formula  symmetry  system  method  result
C6H6BBrO2  P-1, #2  -  r2SCAN+rVV10  bulk modulus divided by modulus of rigidity 2.15; longitudinal speed of sound 3.39 km/s; transverse elastic wave velocity v_t 1.81 km/s; average acoustic velocity 2.02 km/s; Debye temperature T_D 272 K; minimal lattice thermal conductivity (k_min) 0.79 W/m-K
Ba3Mg3Ag2  Pnma, #62  -  DFT-r2SCAN  DOS at E_F 0.62 per eV per atom
MgZrNi2Bi2(001)  I-42d, #122  2 Ni termination above MgZrBi2 and, on the other side, MgZrBi2 termination above 2 Ni  DFT-r2SCAN  surface energy averaged over both terminations 1.37 J/m²; mean surface stress (f_xx + f_yy)/2 (tension positive) 0.2 N/m
Au6MgAl  Fm-3m, #225  -  DFT-PBEsol  incompressibility 149 GPa
CdGeN2  Pna21  -  an estimate of the branch point (r2SCAN)  charge neutrality level (CNL) measured from the top of the valence band 1.83 eV
Y4MgAuZn2  R-3m, #166  -  DFT-r2SCAN  mean atoms-in-molecules (AIM) charge on Y 1.46 e; mean atoms-in-molecules (AIM) charge on Mg 0.49 e; mean atoms-in-molecules (AIM) charge on Au -2.28 e; mean atoms-in-molecules (AIM) charge on Zn -2.02 e
Sc3GaO6  Cmc21, #36  -  DFT-r2SCAN  bulk modulus divided by modulus of rigidity 2.36; longitudinal speed of sound 7.75 km/s; transverse elastic wave velocity v_t 4.04 km/s; average acoustic velocity 4.52 km/s; Debye temperature T_D 604 K; minimal lattice thermal conductivity (k_min) 1.8 W/m-K
ordered YAs0.5Sb0.5  P4/mmm, #123  -  SevenNet-0 (machine-learned potential)  G_VRH 26.35 GPa; Hill-averaged Young's modulus 69.87 GPa; c11 100.5 GPa; c12 68.51 GPa; c13 31.18 GPa; c33 139.1 GPa